Calculated properties

* cubic Ge6 Ir6 Lu5 (No. 229): r2SCAN total magnetic moment 0.00 μB per formula unit
* tetragonal Li1 Ni1 Pt1 Sb1 (No. 129): PBEsol total magnetic moment 0.00 μB per formula unit